* Eu7O7Br4 (R3m): PBE magnetic moment 31.99 μB per formula unit
* KBSe2 (Fddd, #70): r2SCAN+rVV10 magnetic moment 0.00 μB per formula unit
* CaCuF4 (I4/mcm, #140): r2SCAN+U magnetic moment 0.00 μB per formula unit
* V2CoPd6 (Fmmm, #69): r²SCAN magnetic moment 1.48 μB per formula unit
* La2AgO4 (I4/mmm, #139): r²SCAN magnetic moment 0.00 μB per formula unit
* Zr2CoAu (Amm2, #38): r²SCAN magnetic moment 0.00 μB per formula unit
* Sr4Ti3GeO12 (Im-3m): r²SCAN magnetic moment 0.00 μB per formula unit
* PtSiS (P213): HSE06 magnetic moment 0.00 μB per formula unit
* Ba3NiIr2O9 (P63/mmc): r2SCAN+U magnetic moment 6.0 μB per formula unit
* Sc3SbS (C2/c, #15): r²SCAN magnetic moment 0.00 μB per formula unit
* Cu3Au-type MnPd3: LDA (remark: other calculations of this phase find no net moment) magnetic moment 4.49 μB per formula unit
* Pt5ZnSi (P4/mmm): r²SCAN magnetic moment 0.00 μB per formula unit